Calculated properties

[r2SCAN] Cu4Zn2Si2Se5S3 in P1: unit cell volume (16 atoms) = 318.0 Å³, volume per atom = 19.88 Å³